{"formula": "anticotunnite Li2O", "case": "Ag_Li (3-fold site), 1 in 32", "xc": "HSE", "theoretical widest gap near the Fermi level [eV]": 5.376, "theoretical gap between filled and empty levels [eV]": 5.376, "expt.": "undoped Li2O (Fm-3m): band gap = 8.0 eV (single crystal)"}